1. YAl3S6 (P4/ncc): an estimate of Ce³⁺'s light (r2SCAN+U ΔSCF and a learned potential's force constants) estimated Stokes shift of Ce³⁺ 0.08 eV, estimated width of each of Ce³⁺'s two emission bands at 300 K 110 meV